Compound & Symmetry & Method & Result \\
\hline
AsMg2P3Sn2 & C2 & r2SCAN meta-GGA & cell volume V (16 atoms) 410.2 Å³ \\
LiAlGe & F-43m & vdW-DF-cx & cell volume V (Z = 4) 219.2 Å³ \\
As2BaSr & Cm & r2SCAN+rVV10 & cell volume V 247.0 Å³; number of formula units Z 2 \\
Ca2Ga3 & Cmcm & r2SCAN meta-GGA & cell volume V 485.0 Å³; number of atoms in the cell 20; volume per atom 24.25 Å³ \\
TiCu2Al4 & R3m & PET-OMAD-S (machine-learned potential) & cell volume V (hexagonal axes) 308.0 Å³; number of atoms in the cell 21 \\
ordered Ge0.25Si0.75O2 & P2/m & rigid-ion Morse (force field) & cell volume V (12 atoms) 103.3 Å³; volume per atom 8.605 Å³ \\
CaPb3Te4 & Pm-3m & GGA-PBEsol & cell volume V (8 atoms) 264.4 Å³ \\
S4ScTa & P2 & r2SCAN meta-GGA & cell volume V (6 atoms) 135.1 Å³ \\